Calculated properties

1. Al$_{6}$RuFe$_{5}$ [P2/m, no. 10]: DFT-r2SCAN incompressibility 144 GPa
2. WCoSi metallic glass (atomic ratio W:Co:Si = 56:39:5): DFT-r2SCAN (remark: a learned potential made the glass; some cells are partly ordered) volumetric mass density 15.3 g/cc
3. SrBa$_{2}$O$_{3}$ [Immm, no. 71]: DFT-PBEsol G$_{Hill}$ 42.15 GPa, modulus of elasticity (Hill average) 107.7 GPa, Hill-averaged Poisson ratio 0.278, polycrystalline longitudinal sound velocity 4.836 km s⁻¹, aggregate shear-wave velocity V$_{S}$ 2.681 km s⁻¹
4. cubic SrTiO3 [Pm-3m], Mo on Sr's site, in the growth that favours it most: r²SCAN with HSE06 band edges (remark: further charges may be stable; The perfect crystal gains by a distortion that a defect or a carrier set off in another calculation, so it is probably unstable at 0 K, and these numbers are for the undistorted form) defect formation energy ΔH$_{D}$,q (q = +2, E$_{F}$ = E$_{V}$) -3.51 eV
5. BaSnO$_{3}$(100) with a Ba$_{2}$In$_{2}$O$_{5}$(100) overlayer: r²SCAN+rVV10 minimum distance across the interface d$_{min}$ 1.95 Å
6. RuCdO$_{4}$ [P2/c, no. 13]: DFT-r2SCAN calculated band gap 0.09 eV
7. Ni$_{2}$RbF$_{6}$ [Fd$\bar{3}$m, no. 227]: DFT-r2SCAN average spin moment per Ni atom including induced moments 1.49 μ_B
8. ordered PtS$_{0.5}$Se$_{1.5}$ [P2$_{1}$/m, no. 11], ultrathin sheet, 2-layer: r²SCAN+D3(BJ) energy of cleavage 0.46 J/m^2